crystal & space group & theory & remark & result \\
\hline
RhCo3Ag2 & P1 & PBEsol & - & volume of the unit cell 79.05 Å³; number of formula units Z 1 \\
ZrCoZn2 & Cmcm & r2SCAN & - & volume of the unit cell 241.9 Å³; number of formula units Z 4; volume per atom 15.12 Å³ \\
CaCu₄Sb₂ & R3̄m & r2SCAN+SOC & - & volume of the unit cell (hexagonal axes) 384.9 Å³; number of formula units Z 3 \\
K₂MnPdF₆ & P4/mmm & r2SCAN+U & - & volume of the unit cell 151.1 Å³; number of atoms in the cell 10 \\
Ta₅V₂C₆Si & R3m & PBEsol & - & volume of the unit cell (hexagonal axes, Z = 3) 471.0 Å³ \\
DyAsO4 & I41/amd & r2SCAN & - & volume of the unit cell 317.2 Å³; number of atoms in the cell 24 \\
MnNi & Cmmm & PBEsol & doubtful & volume of the unit cell (Z = 6) 133.1 Å³ \\
Tl₄O₄ClFI₂ & Fmm2 & LDA & - & volume of the unit cell 1047 Å³; number of atoms in the cell 48 \\
Cs₂BaCdAs₂ & P4̄m2 & HSE06 & - & volume of the unit cell 230.4 Å³; number of atoms in the cell 6; volume per atom 38.40 Å³ \\
AuGa₃ & Pm3̄n & optB88-vdW & - & volume of the unit cell (Z = 2) 156.5 Å³ \\
WC-type TaN & - & r2SCAN & - & volume of the unit cell 21.54 Å³; number of atoms in the cell 2; volume per atom 10.77 Å³ \\
Er2(C2O4)(HPO3)2·4H2O & P-1 & r2SCAN & - & volume of the unit cell (30 atoms) 303.6 Å³ \\
ZrZn₂Ge & P4/mmm & SevenNet-0 (machine-learned potential) & - & volume of the unit cell 68.57 Å³; number of formula units Z 1; volume per atom 17.14 Å³ \\
LaBiO₄ & C2/c & HSE06 & - & volume of the unit cell 353.0 Å³; number of formula units Z 4 \\
Sn₃GeSi₈ & Cm & PBEsol & - & volume of the unit cell (Z = 2) 562.4 Å³; volume per atom 23.43 Å³ \\
RbSc₃In₃(NO₂)F₂₀ & P1 & r2SCAN & - & volume of the unit cell (Z = 1) 462.0 Å³ \\